Simulation summary

At the DFT-r2SCAN level, pyrite FeS2 (Pa-3) shows an average phonon frequency of the Fe atoms of 286 cm-1 and an average phonon frequency of the S atoms of 348 cm-1.